First-principles data

PBEsol run on CeBiO2Te (space group P2_1/m) finished: cell volume V = 219.4 Å³, number of formula units Z = 2
SevenNet-0+D3(BJ) (machine-learned potential) run on ordered Cd0.25Zn0.75O (space group P1) finished: unit cell volume (8 atoms) = 105.5 Å³
SevenNet-l3i5 (machine-learned potential) run on HfZr2GeO8 (space group P2/m) finished: cell volume = 147.5 Å³, number of atoms in the cell = 12, volume per atom = 12.29 Å³
PBEsol run on magnesium cadmium telluride (MgCd3Te4) (space group R3m) finished: unit cell volume (hexagonal axes) = 816.3 Å³, number of formula units Z = 3, volume per atom = 34.01 Å³
optB88-vdW run on Co3NiSi8 (space group Pm-3m) finished: unit cell volume (12 atoms) = 156.1 Å³, volume per atom = 13.01 Å³
PET-OMat-S (machine-learned potential) run on VNb2TaC4 (space group Pmm2) finished: volume of the conventional unit cell (8 atoms) = 86.91 Å³
r²SCAN run on orthorhombic In2W3O12 finished: cell volume (68 atoms) = 1276 Å³, volume per atom = 18.76 Å³
PBEsol run on BaGeO3 (space group P212121) finished: unit cell volume = 334.6 Å³, number of formula units Z = 4